B2 InPd by r²SCAN, harmonic, at constant volume -> molar heat capacity at constant volume at 298 K (harmonic, r²SCAN) 48.8 J/(mol K)
BaPd2Zn2 in No. 139 by r²SCAN+rVV10, harmonic, at constant volume -> molar heat capacity at constant volume at 298 K (harmonic, r²SCAN) 121.0 J/(mol K)